First-principles data

crystal; symmetry; system; method; remark; substitutional energy [eV]
intermetallic Ca2Au3InAl4; P-4m2; point defect Hg_{In}, 1 in every 4 substituted; PET-OMAD-S (machine-learned potential); -; -0.10
In6As5Sb; P-1; point defect Ge_{As} (site 2 of 3), 1 in every 10 substituted; r2SCAN+D3(BJ); -; 0.94
TiPt4S3Se7; P3m1; As substituting for S (site 1 of 3), 1 in 9; BEEF-vdW; doubtful: it includes the strain energy of another functional's geometry; 0.44
ordered Mg0.25Cd0.5Zn0.25Te; C2; point defect I_{Te} (site 1 of 5), 1 in every 16 substituted; r2SCAN; -; 1.27
TiS2 (titanium sulfide); I41/amd; point defect Ru_{Ti}, 1 in every 8 substituted; r2SCAN; -; 3.77
intermetallic CuZn15; P-6m2; point defect Sn_{Zn} (site 1 of 5), 1 in every 45 substituted; PBEsol; doubtful; 1.20
A15 SnV3; Pm-3n; point defect In_{V}, 1 in every 24 substituted; PBEsol; -; 0.84
α-Zn3P2; P42/nmc; point defect Ru_{Zn} (site 3 of 3), 1 in every 24 substituted; BEEF-vdW; doubtful: it includes the strain energy of another functional's geometry; 1.50